Compound	Space group	Method	Volume of the unit cell (56 atoms) [Å³]
MgCdIn4S8	F-43m	GGA-PBE	1315